Computed values

Compound	Space group	Functional	net magnetic moment μ [μB/atom]
YMo6Se8	R-3	r2SCAN	0.0
BaAuBr	#164	r²SCAN+rVV10	0.0